Simulation summary

DFT-PBEsol gives CaZnTa2N2O4 (I-42m) a ΔE_f of -1.94 eV per atom.
r2SCAN+rVV10 gives Ge2SiI6 (R-3) a ΔE_f of -0.22 eV per atom.
PET-MAD-S 1.6 (machine-learned potential) gives TaV2 Laves phase (Fd-3m) a ΔE_f of -0.12 eV per atom.
DFT (r2SCAN) gives Cd(NO3)(OH) (P2_1/c) a ΔE_f of -0.81 eV per atom.
HSE06, corrected for spin-orbit coupling predicts that hexagonal Laves phase ScOs2 has a ΔE_f of -0.41 eV per atom.
SevenNet-l3i5 (machine-learned potential) gives Na2SrSiO4 (I-42m) a ΔE_f of -2.44 eV per atom.
AM05 gives TiNbSi4 (P-1) (remark: doubtful: it includes the strain energy of another functional's geometry) a ΔE_f of -0.62 eV per atom.
DFT (LDA) gives NaCaClBr2 (Cmcm) a ΔE_f of -2.26 eV per atom.
PET-MAD-S 1.6 (machine-learned potential) gives K2CdZnF6 (Fm-3m) a ΔE_f of -2.79 eV per atom.
DFT (r2SCAN) gives a random alloy of Sc1.25In0.75O3 (Ia-3) a ΔE_f of -3.08 eV per atom.
DFT (r2SCAN) gives Hf3Ni4As4 (Pm) a ΔE_f of -0.79 eV per atom.
rev-vdW-DF2 predicts that potassium lead chloride (P2_1/c) (remark: it relaxed far from the starting structure) has a ΔE_f of -1.55 eV per atom.